Computed values

formula, space group, method, remark, result, experimental value
Cs2Pd3S4, Fmmm, r2SCAN+rVV10, -, ρ_calc 5.08 g/cm^3; signed distance to the hull of all other phases (positive above) -81 meV/atom; cohesive energy 3.91 eV/atom, Cs2Pd3S4 (C2/m): density 4.93 g/cm³ (pycnometry)
amorphous Co60B25Ti15, -, r2SCAN meta-GGA, a learned potential made the glass, volumetric mass density 7.438 g/cm^3; ΔE_form -0.150 eV/atom, -
GaAl3Te6, P1, r2SCAN+rVV10, -, ρ_calc 4.79 g/cm^3; signed distance to the hull of all other phases (positive above) 7 meV/atom; cohesive energy 3.41 eV/atom, -
MgTi5O11, Cmc21, r2SCAN meta-GGA, -, ρ_calc 3.64 g/cm^3; signed distance to the hull of all other phases (positive above) 60 meV/atom; cohesive energy 6.56 eV/atom, -
BeAg₂GeO₄, No. 82, r2SCAN meta-GGA, -, ρ_calc 6.35 g/cm^3; signed distance to the hull of all other phases (positive above) 23 meV/atom, -
LaY2Mg2, Cmcm, r2SCAN meta-GGA, -, ρ_calc 4.00 g/cm^3, -
HgCd₂S₃ (mercury cadmium sulfide), No. 44, r2SCAN meta-GGA, -, ρ_calc 5.64 g/cm^3; signed distance to the hull of all other phases (positive above) 15 meV/atom; cohesive energy 2.52 eV/atom, -
Se₅₂Si₂₂Ge₁₉As₇ glass, -, r2SCAN+rVV10, a learned potential made the glass, density d 3.88 g/cm^3, -
chalcopyrite ZnSiAs₂, No. 122, r2SCAN+rVV10, -, ρ_calc 4.75 g/cm^3; signed distance to the hull of all other phases (positive above) -111 meV/atom; cohesive energy 3.42 eV/atom, "density 4.69 g/cm³ (298 K, pycnometry)"
As₄₀Ge₃₀Se₃₀ glass, -, r2SCAN+rVV10, a learned potential made the glass, density d 4.69 g/cm^3, -
Sc₂Os₃Al intermetallic, No. 194, DFT-LDA, -, ρ_calc 11.99 g/cm^3; signed distance to the hull of all other phases (positive above) 34 meV/atom; D(EF) 0.94 per eV per atom, -
Zn₃O₂ (zinc oxide), No. 26, r2SCAN meta-GGA, -, ρ_calc 6.05 g/cm^3; signed distance to the hull of all other phases (positive above) 28 meV/atom; cohesive energy 3.30 eV/atom; D(EF) 0.05 per eV per atom, -